With r2SCAN with HSE06 band edges, we obtain for interstitial H in Ba2ZnSi2O7 (C2/c) (in the growth that favours it most) a formation energy with Fermi level in mid gap of 1.15 eV.
Calculations on tetragonal La2Rh4Ge3Bi (P-4m2, no. 115) with DFT-r2SCAN yield an electrons per atom (filled shells, La 5d) of 2.0, a band centre from the Fermi level (filled shells, La 5d) of -2.62 eV, an electrons per atom (filled shells, La 4f) of 0.2, a band centre from the Fermi level (filled shells, La 4f) of -1.86 eV, an electrons per atom (filled shells, Rh 4d) of 8.4 and a band centre from the Fermi level (filled shells, Rh 4d) of -2.67 eV.
With r2SCAN+rVV10, we obtain for orthorhombic cesium thallium palladium bromide (CsTlPdBr4) (Pmmm, no. 47) a field gradient Vzz (Br) of 35.2 ×10²¹ V/m², a field gradient's asymmetry (Br) of 0.15, a quadrupole coupling size (Br) of 263 MHz and a highest NQR line (Br) of 132 MHz.
With DFT-r2SCAN, we obtain for trigonal Ba3SSe2 (P-3m1, no. 164) (same cell size and shape as Pb3SSe2) a calculated band gap of 1.95 eV.
With DFT-r2SCAN, we obtain for Y2ScRu5B2 (P4/mbm) a field gradient Vzz (B) of 0.12 ×10²¹ V/m², a field gradient's asymmetry (B) of 0.11, a quadrupole coupling size (B) of 0.122 MHz and a highest NQR line (B) of 0.061 MHz.
Calculations on tetragonal calcium ruthenium antimonide (CaRuSb2) (P4/nmm, no. 129) with DFT-r2SCAN yield a states at the Fermi level per eV per atom of its element (Ca 3d) of 0.22, a states at the Fermi level per eV per atom of its element (Ru 4d) of 0.63, a states at the Fermi level per eV per atom of its element (Sb 5s) of 0.039 and a states at the Fermi level per eV per atom of its element (Sb 5p) of 0.34.
Calculations on CsPbYBr6 (P312) with r2SCAN shifted to the HSE06 gap with spin–orbit coupling yield an onset of direct absorption at 1 per μm of 3.95 eV, a calculated onset above band gap of 0.01 eV, an onset of direct absorption at 10 per μm of 4.10 eV, a direct absorption at 589 nm of 0.00 per μm and an efficiency of an ideal solar cell 0.5 μm thick by direct absorption of 0.0 %.
With DFT-r2SCAN, we obtain for trigonal Mn-Co-Ga compound MnCo3Ga2 (P-3m1, no. 164) a states at the Fermi level of 0.59 per eV per atom.